formula, symmetry, method, net spin magnetisation including spin-orbit coupling [μB per formula unit]
Ba₄AuSe₃, #47, r2SCAN+rVV10, 0.26
Ni₈ZnSn₂, #71, DFT (r2SCAN), 1.76
MgTaTeO6, P-31c, DFT (r2SCAN), 0.98
Ni₂CuAu, #119, DFT (r2SCAN), 1.27
La₈IrAg₂, #12, DFT (r2SCAN), 0.62
Y₁₅HfO₂₄, #5, DFT (r2SCAN), 1.00
Cs₃SrNp₂O₉, #156, r2SCAN+U, 0.94
Pd₃Pt₄Al, #139, DFT (r2SCAN), 0.00